DFT results

According to r2SCAN with HSE06 band edges, F on the Se site (F<sub>Se</sub>) in Cu<sub>2</sub>Se<sub>3</sub>Si (No. 9) (site 4a at 0.38 0.42 0.12, in the growth that favours it most) has a formation energy at the VBM for charge state +1 of 1.04 eV and a formation energy at the VBM for charge state -1 of 2.81 eV.

At the r2SCAN+rVV10 level, Ca5Sb2Te2 (Cmce) (at 300 K) shows a force from third-order IFCs as % of that from second-order IFCs at classical thermal displacements of 18, a percent of heat-carrying phonon scattering due to four-phonon processes of 10 and a percentage of lattice thermal conductivity from wave-like tunnelling of 17.